Compound & Symmetry & Case & Theory & Remark & Result \\
\hline
NaInNpBr$_6$ & P-31c, no. 163 & - & HSE & - & calculated E$_g$^dir 1.64 eV \\
ZrVB$_3$ & Cmcm, no. 63 & - & r²SCAN & - & ε$_2$ at 3 eV excluding the intraband (Drude) term 16; ε$_2$ at 5 eV excluding the intraband (Drude) term 10 \\
theta-Al$_2$O$_3$ & - & positive charge carriers (holes) & HSE06 + spin-orbit coupling & - & (S²σ/τ)_max at room temperature 9.3 ×10¹⁰ W/(m K² s); (S²σ/τ)_max at T = 600 K 23 ×10¹⁰ W/(m K² s); (S²σ/τ)_max at T = 900 K 33 ×10¹⁰ W/(m K² s) \\
K$_4$TlBr$_5$ & I4/m, no. 87 & - & r2SCAN+rVV10 & - & V$_{zz}$ at the K nucleus -0.122 ×10²¹ V/m²; asymmetry parameter of the electric field gradient at K 0.39; magnitude of e²qQ/h at the K site 0.178 MHz; highest NQR transition frequency for K 0.091 MHz; V$_{zz}$ at the Tl nucleus -2.15 ×10²¹ V/m²; asymmetry parameter of the electric field gradient at Tl 0.00 \\
Zr$_2$SiSb$_3$ & P-4m2, no. 115 & - & r²SCAN & - & E$_{form}$ -0.63 eV/atom \\
Na$_3$Ba$_2$B$_6$O$_{12}$F & P6$_3$/m, no. 176 & - & r²SCAN & - & energy above the hull (EAH) 0.0 meV per atom; cohesive energy 6.07 eV/atom; density 3.48 g/cm3 \\
BaSrCr$_2$O$_8$ & R-3, no. 148 & positive charge carriers (holes) & r2SCAN + spin-orbit coupling & The holes are so heavy that they may hop rather than move in bands, which the calculation assumes & absolute Seebeck coefficient S(T = 300 K) at doping level N = 1e+18 cm⁻³ 783 μV K⁻¹; absolute Seebeck coefficient S(T = 300 K) at doping level N = 1e+19 cm⁻³ 584 μV K⁻¹; absolute Seebeck coefficient S(T = 300 K) at doping level N = 1e+20 cm⁻³ 387 μV K⁻¹; absolute Seebeck coefficient S(T = 300 K) at doping level N = 1e+21 cm⁻³ 195 μV K⁻¹ \\
BaHfN2 & P4/nmm & - & r2SCANh & - & atomic volume 17.9 Å^3/atom \\
Sc$_3$Rh$_2$PdGa$_3$ & P-62m, no. 189 & (10-10) slab, 12.4 Å thin film & HSE & - & calculated E$_g$ 0.00 eV \\
BiAsO$_4$ & P2$_1$/c, no. 14 & positive charge carriers (holes) & HSE06 + spin-orbit coupling & - & (S²σ/τ)_max at room temperature 18 ×10¹⁰ W/(m K² s); (S²σ/τ)_max at T = 600 K 21 ×10¹⁰ W/(m K² s); (S²σ/τ)_max at T = 900 K 22 ×10¹⁰ W/(m K² s) \\
Ca$_5$Si$_2$N$_6$ & C2/m, no. 12 & S$_{N}$, Wyckoff site 4i, x = 0.36, y = 0, z = 0.07 & HSE & - & (−1/+1) thermodynamic transition level above the valence band edge 2.50 eV; (−1/+1) thermodynamic transition level below the conduction band edge 1.22 eV \\
BaPt2Ga2 & I4/mmm & - & SevenNet-0 (machine-learned potential) & - & lowest Γ-point phonon frequency excluding acoustic modes (imaginary reported as negative) 61.10 cm⁻¹ \\